a search for hops corrected in HSE06 (with a learned potential, which alone relaxed some or all structures) run on Ba3Hf2O7 [I4/mmm], ion: O, by: vacancy, directions: 1 finished: activation energy for oxygen migration by the vacancy mechanism along the most favourable path, calculated with HSE06 = 0.72 eV
a search for hops corrected in HSE06 (with a learned potential, which alone relaxed some or all structures) run on LaPaO4 [R-3m], ion: O, by: vacancy, directions: 1 finished: activation energy for oxygen migration by the vacancy mechanism along the most favourable path, calculated with HSE06 = 0.14 eV